formula & symmetry & theory & result \\
\hline
RbVO$_{2}$ & P4/mmm, tetragonal & GGA-PBEsol & unit cell volume 57.36 Å³; number of formula units Z 1 \\
HfTi7Si7Ge & Pm & GGA-PBEsol & unit cell volume 239.8 Å³; number of formula units Z 1; volume per atom 14.98 Å³ \\
Hf$_{2}$VRh$_{9}$ & P$\bar{3}$m1, trigonal & r2SCAN+SOC & volume of the unit cell 173.9 Å³; number of formula units Z 1 \\
NbRe & Pm$\bar{3}$m, cubic & GGA-PBE & conventional cell volume (2 atoms) 32.80 Å³ \\